Simulation summary

Compound; Symmetry; Case; Theory; Remark; Result
AlAu4In; C2/m; -; DFT-r2SCAN; -; resistivity × MFP, worst axis 12.1 ×10⁻¹⁶ Ω m²
FeGeTi; P63/mmc; -; MACE-MPA-0 (machine-learned potential); -; "c44 35.22 GPa; Poisson's ratio νH in the Hill approximation 0.351; aggregate compressional wave velocity VP 5.609 km s⁻¹; polycrystalline transverse sound velocity 2.689 km s⁻¹; ΘD (elastic) 375.8 K"
ZrxHf1−xO2 (x = 0.5); P21/c; random substitutional alloy; DFT-r2SCAN; -; ΔHf -3.77 eV/atom
AsAu2Ba4P; P2/m; electrons as charge carriers; HSE06 + SOC; -; "Seebeck coefficient (1e+18 cm⁻³ doping, 300 K) -434 μV K⁻¹; Seebeck coefficient (1e+19 cm⁻³ doping, 300 K) -247 μV K⁻¹; Seebeck coefficient (1e+20 cm⁻³ doping, 300 K) -97 μV K⁻¹; Seebeck coefficient (1e+21 cm⁻³ doping, 300 K) -28 μV K⁻¹"
FrKCl2; R-3m; Rb substituting for K, 1 in 7; r²SCAN+rVV10; -; substitutional energy -0.01 eV
Mo2S4Se2W; P3m1; -; r²SCAN+rVV10; -; "main component Vzz of the EFG tensor at W -18.4 ×10²¹ V/m²; W quadrupolar asymmetry parameter ηQ 0.00"
Ag2MnSnTe4; Pmn21; -; r²SCAN+rVV10; -; effective mass of electrons 0.26 m₀
Ge2NaO6Sc; C2/c; -; DFT-r2SCAN; -; "C44 49.3 GPa; C55 31.2 GPa; C66 66.9 GPa; C15 19.6 GPa; C25 15.6 GPa; C35 15.8 GPa"
Ti4TeSSe6; Pm; -; r²SCAN+D3(BJ); -; ΔHf -1.27 eV/atom
Fe3IrRh12; P4/mmm; -; DFT-r2SCAN; -; "distance between the nearest iron and rhodium atoms 2.64 Å; minimum Rh–Rh interatomic distance 2.67 Å; distance between the nearest rhodium and iridium atoms 2.68 Å"
Si (elemental silicon); Fd-3m; interstitial hafnium diffusion, diamond-cubic, neutral charge state, unpaired electrons: 2; DFT-HSE06; If the spin changes on the way, to 0 unpaired electrons, the barrier in HSE06 could be as low as 2.17 eV; 3D migration energy barrier Em 2.30 eV
zircon-type ZrSiO4(100)/zircon-type HfSiO4(100) junction; -; -; r²SCAN+rVV10; -; "ideal work of separation (W_sep) 2.65 J m⁻²; shortest nearest-neighbor distance across the interface 2.11 Å; interfacial dipole energy -0.235 eV"